First-principles data

Compound  Space group  Functional  Result
CmPN₃  P2₁  r2SCAN  Cm 6d partial density of states at the Fermi level per eV per Cm atom 0.054; Cm 5f partial density of states at the Fermi level per eV per Cm atom 0.18; PDOS(EF) of phosphorus 3p orbitals per eV per atom of P 0.012; PDOS(EF) of nitrogen 2p orbitals per eV per atom of N 0.21
V6NiRu  Pm-3  r2SCAN  PDOS(EF) of vanadium 3d orbitals per eV per atom of V 0.70; PDOS(EF) of nickel 3d orbitals per eV per atom of Ni 0.71; PDOS(EF) of ruthenium 4d orbitals per eV per atom of Ru 0.16
RhPd₃In₄  P4/mmm  r2SCAN  PDOS(EF) of rhodium 4d orbitals per eV per atom of Rh 0.80; PDOS(EF) of palladium 4d orbitals per eV per atom of Pd 0.19; PDOS(EF) of indium 5s orbitals per eV per atom of In 0.060; PDOS(EF) of indium 5p orbitals per eV per atom of In 0.27
Hf5Al3N  P63/mcm  r2SCAN  PDOS(EF) of hafnium 5d orbitals per eV per atom of Hf 0.83; PDOS(EF) of aluminum 3p orbitals per eV per atom of Al 0.20; PDOS(EF) of nitrogen 2p orbitals per eV per atom of N 0.055
NbRhPt₄  Cmmm  r2SCAN  PDOS(EF) of niobium 4d orbitals per eV per atom of Nb 0.52; PDOS(EF) of rhodium 4d orbitals per eV per atom of Rh 1.25; PDOS(EF) of platinum 5d orbitals per eV per atom of Pt 0.69
V₆PtIn  Pm-3  r2SCAN  PDOS(EF) of vanadium 3d orbitals per eV per atom of V 1.09; PDOS(EF) of platinum 5d orbitals per eV per atom of Pt 0.32; PDOS(EF) of indium 5s orbitals per eV per atom of In 0.024; PDOS(EF) of indium 5p orbitals per eV per atom of In 0.21
VRhPt₂  Ama2  r2SCAN  PDOS(EF) of vanadium 3d orbitals per eV per atom of V 1.02; PDOS(EF) of rhodium 4d orbitals per eV per atom of Rh 0.84; PDOS(EF) of platinum 5d orbitals per eV per atom of Pt 0.52
Ti₃NbRh₂  P4/mmm  r2SCAN  PDOS(EF) of titanium 3d orbitals per eV per atom of Ti 0.71; PDOS(EF) of niobium 4d orbitals per eV per atom of Nb 0.82; PDOS(EF) of rhodium 4d orbitals per eV per atom of Rh 0.40
La₄YBi₅  I4/m  r2SCAN+rVV10  PDOS(EF) of lanthanum 5d orbitals per eV per atom of La 0.090; PDOS(EF) of lanthanum 4f orbitals per eV per atom of La 0.023; PDOS(EF) of yttrium 4d orbitals per eV per atom of Y 0.073; PDOS(EF) of bismuth 6s orbitals per eV per atom of Bi 0.00; PDOS(EF) of bismuth 6p orbitals per eV per atom of Bi 0.066
LiCdZn₂F₈  C2/m  r2SCAN  PDOS(EF) of cadmium 4d orbitals per eV per atom of Cd 0.18; PDOS(EF) of zinc 3d orbitals per eV per atom of Zn 0.57; PDOS(EF) of fluorine 2p orbitals per eV per atom of F 0.35
CeNi₂Si₂  I4/mmm  r2SCAN  PDOS(EF) of cerium 5d orbitals per eV per atom of Ce 0.50; PDOS(EF) of cerium 4f orbitals per eV per atom of Ce 1.20; PDOS(EF) of nickel 3d orbitals per eV per atom of Ni 0.64; PDOS(EF) of silicon 3p orbitals per eV per atom of Si 0.28
Y₂MgPt₄Ga₃  P-4m2  r2SCAN  PDOS(EF) of yttrium 4d orbitals per eV per atom of Y 0.64; PDOS(EF) of platinum 5d orbitals per eV per atom of Pt 0.19; PDOS(EF) of gallium 4s orbitals per eV per atom of Ga 0.048; PDOS(EF) of gallium 4p orbitals per eV per atom of Ga 0.40
Ca₃AlO  Pm-3m  r2SCAN  PDOS(EF) of calcium 3d orbitals per eV per atom of Ca 0.41; PDOS(EF) of aluminum 3p orbitals per eV per atom of Al 1.29; PDOS(EF) of oxygen 2p orbitals per eV per atom of O 0.012
MnNi15Al4  P4/mmm  r2SCAN  PDOS(EF) of manganese 3d orbitals per eV per atom of Mn 0.32; PDOS(EF) of nickel 3d orbitals per eV per atom of Ni 0.53; PDOS(EF) of aluminum 3p orbitals per eV per atom of Al 0.14
MgTi₅Co₆  Immm  r2SCAN  PDOS(EF) of titanium 3d orbitals per eV per atom of Ti 0.45; PDOS(EF) of cobalt 3d orbitals per eV per atom of Co 0.14
SrCu₃Si  P4/nmm  r2SCAN  PDOS(EF) of strontium 4d orbitals per eV per atom of Sr 0.83; PDOS(EF) of copper 3d orbitals per eV per atom of Cu 0.067; PDOS(EF) of silicon 3p orbitals per eV per atom of Si 0.30
Zn₂GaAl₈  C2/m  r2SCAN  PDOS(EF) of zinc 3d orbitals per eV per atom of Zn 0.017; PDOS(EF) of gallium 4s orbitals per eV per atom of Ga 0.11; PDOS(EF) of gallium 4p orbitals per eV per atom of Ga 0.26; PDOS(EF) of aluminum 3p orbitals per eV per atom of Al 0.26
HfPd6Au2  C2/m  r2SCAN  PDOS(EF) of hafnium 5d orbitals per eV per atom of Hf 0.36; PDOS(EF) of palladium 4d orbitals per eV per atom of Pd 0.28; PDOS(EF) of gold 5d orbitals per eV per atom of Au 0.078
Cu₄In  Imma  r2SCAN  PDOS(EF) of copper 3d orbitals per eV per atom of Cu 0.098; PDOS(EF) of indium 5s orbitals per eV per atom of In 0.084; PDOS(EF) of indium 5p orbitals per eV per atom of In 0.53
V₂Zn  P2₁/m  r2SCAN  PDOS(EF) of vanadium 3d orbitals per eV per atom of V 0.87; PDOS(EF) of zinc 3d orbitals per eV per atom of Zn 0.017
Ba₂Pt₉Al₁₆  Immm  r2SCAN  PDOS(EF) of barium 5d orbitals per eV per atom of Ba 0.54; PDOS(EF) of platinum 5d orbitals per eV per atom of Pt 0.20; PDOS(EF) of aluminum 3p orbitals per eV per atom of Al 0.32
LaEuAu₂  P2₁/m  r2SCAN  PDOS(EF) of lanthanum 5d orbitals per eV per atom of La 1.20; PDOS(EF) of lanthanum 4f orbitals per eV per atom of La 0.11; PDOS(EF) of europium 5d orbitals per eV per atom of Eu 0.71; PDOS(EF) of europium 4f orbitals per eV per atom of Eu 0.40; PDOS(EF) of gold 5d orbitals per eV per atom of Au 0.049
Ba₃NiC₄  C2/m  r2SCAN  PDOS(EF) of barium 5d orbitals per eV per atom of Ba 0.66; PDOS(EF) of nickel 3d orbitals per eV per atom of Ni 0.13; PDOS(EF) of carbon 2p orbitals per eV per atom of C 0.22
Ba₂NiPtN  P4/mmm  r2SCAN  PDOS(EF) of barium 5d orbitals per eV per atom of Ba 0.21; PDOS(EF) of nickel 3d orbitals per eV per atom of Ni 0.59; PDOS(EF) of platinum 5d orbitals per eV per atom of Pt 0.072; PDOS(EF) of nitrogen 2p orbitals per eV per atom of N 0.36